DFT results

- rhombohedral Al3 Rh1 S6 [R-3, #148]: r2SCAN+SOC unit cell volume (hexagonal axes, Z = 3) 526.0 Å³
- tetragonal Cu2 O2 Sr1 [I4₁/amd, #141]: DFT (LDA) unit cell volume (20 atoms) 276.0 Å³, volume per atom 13.80 Å³
- cubic Si1 Zr1 [F-43m, #216]: DFT (PBEsol) unit cell volume (8 atoms) 217.6 Å³, volume per atom 27.20 Å³
- rhombohedral Fe1 Ni2 Y1 [R-3m, #166]: DFT (r2SCAN) unit cell volume (hexagonal axes, Z = 9) 533.2 Å³
- hexagonal Re1 Se4 Ti1 [P-6m2, #187]: rev-vdW-DF2 unit cell volume 126.4 Å³, number of formula units Z 1
- monoclinic Mn1 O5 Sn2 [Cc, #9]: hybrid DFT (HSE06) unit cell volume 391.7 Å³, number of formula units Z 4
- tetragonal Al1 La1 N1 Pt1 [P4/nmm, #129]: DFT (r2SCAN) unit cell volume 140.2 Å³, number of formula units Z 2
- cubic Co1 W7 [Im-3m, #229]: DFT (LDA) (remark: doubtful) unit cell volume (Z = 2) 237.1 Å³
- δ-AlO(OH) [Pmn2₁, #31]: DFT (LDA) unit cell volume (Z = 2) 54.24 Å³
- cubic HgTe [F-43m, #216]: DFT (PBEsol) unit cell volume 276.8 Å³, number of atoms in the cell 8
- orthorhombic Cl4 Cu1 Fe1 [Cmmm, #65]: PET-OMat-S (machine-learned potential) unit cell volume (12 atoms) 268.0 Å³, volume per atom 22.34 Å³
- monoclinic Cu1 I3 [Cm, #8]: r2SCAN+rVV10 unit cell volume (8 atoms) 269.6 Å³, volume per atom 33.70 Å³
- SbCuS2 [P3m1]: revPBE unit cell volume 86.14 Å³, number of atoms in the cell 4
- B20 CoSi [P2₁3, #198]: GFN1-xTB (tight binding) unit cell volume (Z = 4) 91.88 Å³, volume per atom 11.48 Å³
- cubic Fe1 Ni6 Pt1 [Fm-3m, #225]: DFT (PBEsol) unit cell volume (32 atoms) 358.2 Å³, volume per atom 11.19 Å³
- trigonal Ga3 Pt1 Sc2 [P3m1, #156]: r2SCAN+SOC unit cell volume 107.3 Å³, number of atoms in the cell 6